r2SCAN run on rock salt silver chloride (Fm3̄m) finished: cell volume V = 170.7 Å³, number of formula units Z = 4
r2SCAN run on tetragonal indium gallium nitride In₄GaN₅ (I4/m) finished: cell volume V = 241.3 Å³, number of formula units Z = 2
r2SCAN run on tetragonal V-W compound V₃W (P4/mmm) finished: cell volume V = 55.88 Å³, number of formula units Z = 1
r2SCAN+rVV10 run on orthorhombic RbSnBrCl₂ (Pnma) finished: cell volume V (20 atoms) = 606.6 Å³, volume per atom = 30.33 Å³
r2SCAN run on monoclinic Ba₅CAs₂ (C2/m) finished: cell volume V (Z = 4) = 1532 Å³
B3PW91 run on NaCl-type strontium oxide finished: cell volume V = 138.2 Å³, number of formula units Z = 4
PBEsol run on cubic BaSrCrTaO₆ (F4̄3m) (remark: not the ground state) finished: cell volume V = 497.3 Å³, number of formula units Z = 4
r2SCAN run on pirquitasite (silver zinc tin sulfide) (I4̄) finished: cell volume V = 367.7 Å³, number of atoms in the cell = 16, volume per atom = 22.98 Å³
r2SCAN run on delta-Ni₂Al₃ finished: cell volume V = 67.58 Å³, number of atoms in the cell = 5, volume per atom = 13.52 Å³
HSE06 run on orthorhombic Ti-In-Sn compound TiInSn (Cmcm) finished: cell volume V (Z = 4) = 246.3 Å³, volume per atom = 20.52 Å³
r2SCAN run on tetragonal lead gallium niobium oxide Pb₂GaNbO₆ (I4/m) finished: cell volume V (Z = 2) = 250.2 Å³
PET-OMAD-S (machine-learned potential) run on orthorhombic gold tin bismuth antimonide Au₆Sn₂BiSb₃ (Amm2) finished: cell volume V = 553.6 Å³, number of atoms in the cell = 24, volume per atom = 23.06 Å³
PBE run on orthorhombic Rb₂CuCl₄ (rubidium tetrachlorocuprate) (Cmce) finished: cell volume V = 846.4 Å³, number of formula units Z = 4, volume per atom = 30.23 Å³
r2SCAN run on monoclinic Ba-In-Al compound BaInAl (C2/m) finished: cell volume V = 359.3 Å³, number of atoms in the cell = 12
rVV10 run on hexagonal HfTe₂ (hafnium ditelluride) (P6₃/mmc) finished: cell volume V = 189.6 Å³, number of atoms in the cell = 6
r2SCAN+rVV10 run on RbAuI2Br2 (P21/c) finished: cell volume V = 428.3 Å³, number of atoms in the cell = 12